Computed values

Within GFN1-xTB (tight binding), NaAg4Br5 (I4/mmm) is found to have a cell volume V of 497.0 Å³, a number of formula units Z of 2 and a volume per atom of 24.85 Å³.

NbTi₂SiC₄ (Pm) was studied in r2SCAN (remark: doubtful: a reported test of magnetic order or of stability may not show what is said of it), where its unit cell volume (16 atoms) equals 187.5 Å³.

Within r2SCAN, Rb₃ClBr₂ (P3̄m1) is found to have a unit cell volume of 237.9 Å³ and a number of formula units Z of 1.

Within r2SCAN+rVV10, AgHgSCl (Pbam) is found to have a cell volume (Z = 4) of 384.8 Å³ and a volume per atom of 24.05 Å³.

Ag8Hf4(AsO4)(PO4)7 (P1) was studied in r2SCANh, where its unit cell volume (52 atoms) equals 738.4 Å³ and its volume per atom equals 14.20 Å³.

YFeBC (P4/nmm) was studied in r2SCAN, where its volume of the conventional unit cell (Z = 2) equals 100.2 Å³.

ScPt₄Al₃ (R3̄m) was studied in MACE-MPA-0 (machine-learned potential), where its unit cell volume (hexagonal axes, Z = 3) equals 377.9 Å³ and its volume per atom equals 15.75 Å³.

Within PET-OMAD-S (machine-learned potential), Ti₂GaAl (Pmmm) is found to have a cell volume V of 61.64 Å³, a number of atoms in the cell of 4 and a volume per atom of 15.41 Å³.